compound	space group	method	result
SrPdAuSi$_{2}$	I$\bar{4}$m2	r²SCAN	unscreened Drude ħω_p 5.38 eV; lowest principal unscreened plasma frequency 5.09 eV; lowest plasmon frequency 14.33 eV; plasmonic FOM (−Re ε/Im ε) at 633 nm 0.39; absorptance averaged over the solar spectrum in the opaque limit 41 %; luminous transmittance T$_{lum}$ for a 10 nm thin film 43 %
Zr$_{3}$Cu$_{9}$Al$_{2}$	Immm	r²SCAN	unscreened Drude ħω_p 3.48 eV; lowest principal unscreened plasma frequency 3.01 eV; lowest plasmon frequency 14.62 eV; plasmonic FOM (−Re ε/Im ε) at 633 nm 0.30; absorptance averaged over the solar spectrum in the opaque limit 37 %; luminous transmittance T$_{lum}$ for a 10 nm thin film 29 %
ScMg2Ru	Immm	r²SCAN	unscreened Drude ħω_p 3.82 eV; lowest principal unscreened plasma frequency 2.85 eV; lowest plasmon frequency 12.83 eV; absorptance averaged over the solar spectrum in the opaque limit 43 %; luminous transmittance T$_{lum}$ for a 10 nm thin film 22 %; width of the hyperbolic frequency range 0.00 eV
La4IrNSe2	P2/m	r2SCAN+rVV10	unscreened Drude ħω_p 2.23 eV; lowest principal unscreened plasma frequency 1.93 eV; lowest plasmon frequency 10.89 eV; absorptance averaged over the solar spectrum in the opaque limit 67 %; luminous transmittance T$_{lum}$ for a 10 nm thin film 59 %; width of the hyperbolic frequency range 0.00 eV
NbAu$_{4}$Zn$_{3}$	P4/mmm	r²SCAN	unscreened Drude ħω_p 6.96 eV; lowest principal unscreened plasma frequency 5.33 eV; lowest plasmon frequency 11.46 eV; plasmonic FOM (−Re ε/Im ε) at 633 nm 0.45; absorptance averaged over the solar spectrum in the opaque limit 28 %; luminous transmittance T$_{lum}$ for a 10 nm thin film 26 %
VCrB	Cmcm	r²SCAN	unscreened Drude ħω_p 1.97 eV; lowest principal unscreened plasma frequency 1.50 eV; lowest plasmon frequency 11.88 eV; absorptance averaged over the solar spectrum in the opaque limit 42 %; luminous transmittance T$_{lum}$ for a 10 nm thin film 14 %; width of the hyperbolic frequency range 0.00 eV
TaNb$_{4}$W$_{4}$	I4/mmm	r²SCAN	unscreened Drude ħω_p 6.34 eV; lowest principal unscreened plasma frequency 5.75 eV; lowest plasmon frequency 14.52 eV; plasmonic FOM (−Re ε/Im ε) at 633 nm 0.07; absorptance averaged over the solar spectrum in the opaque limit 34 %; luminous transmittance T$_{lum}$ for a 10 nm thin film 19 %
Ca$_{2}$MgPd$_{3}$As$_{4}$	P$\bar{4}$m2	r²SCAN	unscreened Drude ħω_p 3.33 eV; lowest principal unscreened plasma frequency 2.53 eV; lowest plasmon frequency 14.83 eV; plasmonic FOM (−Re ε/Im ε) at 633 nm 0.17; absorptance averaged over the solar spectrum in the opaque limit 48 %; luminous transmittance T$_{lum}$ for a 10 nm thin film 53 %
SrAu$_{3}$Sn$_{3}$	Pmmn	r²SCAN	unscreened Drude ħω_p 3.85 eV; lowest principal unscreened plasma frequency 3.39 eV; lowest plasmon frequency 11.98 eV; plasmonic FOM (−Re ε/Im ε) at 633 nm 0.35; absorptance averaged over the solar spectrum in the opaque limit 33 %; luminous transmittance T$_{lum}$ for a 10 nm thin film 18 %
Y$_{6}$PtAs$_{2}$S$_{3}$	C2/m	r²SCAN	unscreened Drude ħω_p 2.65 eV; lowest principal unscreened plasma frequency 1.89 eV; lowest plasmon frequency 13.11 eV; absorptance averaged over the solar spectrum in the opaque limit 57 %; luminous transmittance T$_{lum}$ for a 10 nm thin film 61 %; width of the hyperbolic frequency range 0.00 eV
ScNb$_{6}$Sn$_{6}$	P6/mmm	r²SCAN	unscreened Drude ħω_p 2.34 eV; lowest principal unscreened plasma frequency 2.23 eV; lowest plasmon frequency 15.70 eV; absorptance averaged over the solar spectrum in the opaque limit 44 %; luminous transmittance T$_{lum}$ for a 10 nm thin film 26 %; width of the hyperbolic frequency range 0.00 eV
Ba$_{2}$Pt	P$\bar{3}$m1	r2SCAN+rVV10	unscreened Drude ħω_p 2.63 eV; lowest principal unscreened plasma frequency 2.50 eV; lowest plasmon frequency 5.94 eV; plasmonic FOM (−Re ε/Im ε) at 633 nm 0.32; absorptance averaged over the solar spectrum in the opaque limit 56 %; luminous transmittance T$_{lum}$ for a 10 nm thin film 56 %